DFT results

[HSEsol] monoclinic GaInAlBAs₄ (Pm, no. 6): excess enthalpy over a mechanical mixture of Pmm2 In₂GaBAs₄ and Pmm2 Al₂GaBAs₄ = 3.020 meV per atom